Computed values

half-Heusler HfRhSb(100), top layer half a plane of Rh, then HfSb; r2SCAN; half the trace of the surface stress tensor (tensile positive) 1.5 N/m
C3N2Zr6(131) (C2/m), top layer C3N2Zr6, then C3N2Zr6; r2SCAN; half the trace of the surface stress tensor (tensile positive) 3.1 N/m
BaMnO4Rb(001) (Pnma), top layer Ba, then 2 O; r2SCAN+U; half the trace of the surface stress tensor (tensile positive) 0.0 N/m
Cu3SeTaTe3(11-20) (R3m), top layer Te, then half a plane of Cu and CuTaTeSe; r2SCAN+rVV10; half the trace of the surface stress tensor (tensile positive) 0.1 N/m
Sb2Sc3Te(001) (Immm), top layer half a plane of ScTe, then Sb; r2SCAN+rVV10; half the trace of the surface stress tensor (tensile positive) 0.8 N/m
NdMgGa (P-62m), (10-10) surface, ending in Nd over Ga; r2SCAN; half the trace of the surface stress tensor (tensile positive) 0.8 N/m
CF2Ho2(0001) (P-3m1), top layer F, then Ho; r2SCAN (remark: 4f levels left out); half the trace of the surface stress tensor (tensile positive) 2.5 N/m
GeS4Sc6(001) (Cmcm), top layer half a plane of Sc, then S and Sc; r2SCAN; half the trace of the surface stress tensor (tensile positive) 0.6 N/m
gadolinium titanate(110) (Cmc21), top layer O, then Ti; r2SCAN; half the trace of the surface stress tensor (tensile positive) 2.1 N/m
LaPtO3 (Pbcm), (100) surface, ending in LaO2 over O; r2SCAN; half the trace of the surface stress tensor (tensile positive) -0.2 N/m
Co8Zn(100) (I4/mmm), top layer half a plane of Co2Zn, then 3 Co; r2SCAN; half the trace of the surface stress tensor (tensile positive) 1.9 N/m
CaHf2Rh3 (P4/mmm), (100) surface, ending in half a plane of CaHf2 over 3 Rh; r2SCAN; half the trace of the surface stress tensor (tensile positive) 2.2 N/m
calcium digermanide(10-10) (P63mc), top layer half a plane of Ge, then CaGe; r2SCAN; half the trace of the surface stress tensor (tensile positive) 0.6 N/m
barium diselenide(10-1) (C2/c), top layer Se, then Ba; r2SCAN+rVV10; half the trace of the surface stress tensor (tensile positive) 0.8 N/m
CuGe2Nd(131) (Cmcm), top layer Cu, then Ge; r2SCAN; half the trace of the surface stress tensor (tensile positive) 2.1 N/m
Sc2Pt3Si2 (Pbam), (201) surface, ending in Si over Sc; r2SCAN; half the trace of the surface stress tensor (tensile positive) 1.7 N/m